Compound	Functional	ΔH_f [eV per atom]	experimental value
β-MnO2	r2SCAN+U	-1.84	formation enthalpy -520.03 kJ/mol, or -1.7966 eV/atom (pyrolusite, 298 K)